Simulation summary

| compound | space group | functional | result |
|---|---|---|---|
| Fe5Co | Cmmm, No. 65 | MEAM (force field) | unit-cell volume (Z = 2) 139.5 Å³; volume per atom 11.62 Å³ |
| Cd2Zn4Se3Te3 | P3m1, No. 156 | r2SCAN+rVV10 | unit cell volume 326.4 Å³; number of formula units Z 1; volume per atom 27.20 Å³ |
| HgZnSe2 | R3m, No. 160 | PET-OMAD-S (machine-learned potential) | unit cell volume (hexagonal axes) 305.3 Å³; number of formula units Z 3 |
| In2GaN3 | I-4m2, No. 119 | PET-OMat-S+D3(BJ) (machine-learned potential) | cell volume V (12 atoms) 170.9 Å³; volume per atom 14.24 Å³ |